First-principles data

When triclinic MoSe3SBr (No. 2) is calculated with r2SCAN+rVV10, the unit cell volume (Z = 2) is 297.4 Å³. When PbCd3S4 (Pm) is calculated with DFT (PBEsol), the unit cell volume is 212.5 Å³ and the number of atoms in the cell is 8. We ran DFT (r2SCAN) on orthorhombic Ru2VO6 (No. 65) and found that its unit cell volume is 365.3 Å³ and its number of formula units Z is 4. When LiLa2AuO2Te2 (P-4m2) is calculated with DFT-LDA, the unit cell volume (Z = 1) is 162.7 Å³. When monoclinic AgHgInI6 (No. 5) is calculated with DFT (PBE), the unit cell volume (36 atoms) is 3125 Å³. When tetragonal CsTlSe2 (No. 140) is calculated with DFT-LDA, the unit cell volume (16 atoms) is 506.6 Å³. We ran hybrid DFT (HSE06) on monoclinic CrIrZn4 (No. 12) (remark: not the ground state) and found that its unit cell volume (12 atoms) is 170.4 Å³. We ran PW91 on tetragonal Ag2AlGaTe4 (No. 82) and found that its unit cell volume (16 atoms) is 511.7 Å³. When trigonal KPtGa2 (No. 164) is calculated with r2SCAN+rVV10, the unit cell volume is 212.5 Å³ and the number of formula units Z is 2. We ran rev-vdW-DF2 on NiSe5SF2 (P1) and found that its unit cell volume (Z = 1) is 188.7 Å³. We ran DFT (PBEsol) on In6GaAlAs8 (R3m) and found that its unit cell volume (hexagonal axes, 48 atoms) is 1286 Å³ and its volume per atom is 26.80 Å³. When orthorhombic B3P2As (No. 36) is calculated with SevenNet-l3i5 (machine-learned potential), the unit cell volume is 297.7 Å³, the number of formula units Z is 4 and the volume per atom is 12.40 Å³. When rhombohedral LiNO3 (No. 167) is calculated with B3LYP, the unit cell volume (hexagonal axes, 30 atoms) is 297.0 Å³ and the volume per atom is 9.900 Å³. When Al3B5N8 (Pm) is calculated with DFT-LDA, the unit cell volume is 151.4 Å³, the number of formula units Z is 1 and the volume per atom is 9.465 Å³. When LiAgSiS3 (C2221) is calculated with r2SCAN+rVV10, the unit cell volume (Z = 4) is 484.1 Å³. We ran SCAN+rVV10 on cubic MgHfF6 (No. 225) and found that its unit cell volume is 487.7 Å³, its number of atoms in the cell is 32 and its volume per atom is 15.24 Å³. When K3Nb2AsSe11 (Cc) is calculated with SCAN, the unit cell volume is 1933 Å³, the number of formula units Z is 4 and the volume per atom is 28.43 Å³. When rhombohedral MgTi3C2N2 (No. 166) is calculated with DFT (r2SCAN), the unit cell volume (hexagonal axes, Z = 6) is 477.6 Å³. We ran DFT (r2SCAN) on tetragonal Al4NP2As (No. 115) and found that its unit cell volume is 143.1 Å³ and its number of atoms in the cell is 8. When tetragonal NaLaZr2O6 (No. 123) is calculated with DFT (PBEsol), the unit cell volume is 137.5 Å³ and the number of formula units Z is 1. We ran PET-OMat-S (machine-learned potential) on rhombohedral Gd3MoO6 (No. 148) and found that its unit cell volume (hexagonal axes, 60 atoms) is 907.0 Å³. We ran PET-OMat-S (machine-learned potential) on tetragonal MgGeSi2As4 (No. 82) and found that its unit cell volume is 387.8 Å³ and its number of formula units Z is 2. When TaNb4Si2B (Fmmm) is calculated with DFT (PBE), the unit cell volume is 977.3 Å³ and the number of atoms in the cell is 64. When tetragonal Pt4Co4Al (No. 139) is calculated with DFT (PBEsol), the unit cell volume (18 atoms) is 232.6 Å³. When monoclinic Zr2SiGe3 (No. 8) is calculated with PW91, the unit cell volume (24 atoms) is 439.2 Å³. We ran DFT (r2SCAN) on triclinic ZnGe2P2 (No. 1) and found that its unit cell volume (Z = 2) is 205.2 Å³. We ran DFT (r2SCAN) on tetragonal ThBe2Ge2 (No. 139) and found that its unit cell volume (Z = 2) is 166.4 Å³. When MgHfFe2Si2H2 (P4mm) is calculated with DFT (PBEsol), the unit cell volume is 90.48 Å³, the number of atoms in the cell is 8 and the volume per atom is 11.31 Å³. When Na2PtI6 (R-3) is calculated with HSE06+D3(BJ), the unit cell volume (hexagonal axes, Z = 3) is 879.3 Å³. When tetragonal MgNb2Ru3 (No. 123) is calculated with DFT (r2SCAN), the unit cell volume is 93.90 Å³ and the number of formula units Z is 1. When tetragonal PbSn4S5 (No. 139) is calculated with DFT (PBE), the unit cell volume (20 atoms) is 514.4 Å³. When trigonal Zr2Sn3S6Se4 (No. 156) is calculated with PET-OMat-S+D3(BJ) (machine-learned potential), the unit cell volume is 351.3 Å³, the number of formula units Z is 1 and the volume per atom is 23.42 Å³.